Simulation summary

BaSiF6 (space group R-3m, rhombohedral), oxygen incorporated on the fluorine sublattice (OF), at the chemical potential limit most favorable to the defect | r2SCAN with HSE06 band edges | formation energy with Fermi level at valence band top (charge 0) 1.89 eV | formation energy with Fermi level at valence band top (charge -1) 6.30 eV
Fr3NaCl4 (space group Amm2, orthorhombic) | r2SCAN + spin-orbit coupling | valence spin splitting 27 meV | valence spin splitting coefficient α 0.11 eV Å | conduction spin splitting 0.00 meV | conduction spin splitting coefficient α 0.06 eV Å
ZnAlON (space group Pmc21, orthorhombic) | r2SCAN | rms displacement along one axis (Zn, 0 K) 4.1 pm | rms displacement along one axis (Zn, 300 K) 7.5 pm
Ti5GaTe2 (space group I4/mcm, tetragonal) | r2SCAN | nearest neighbours (Ga–Ga) 2.60 Å | nearest neighbours (Ti–Ti) 2.60 Å | nearest neighbours (Ti–Ga) 2.70 Å | nearest neighbours (Ti–Te) 2.74 Å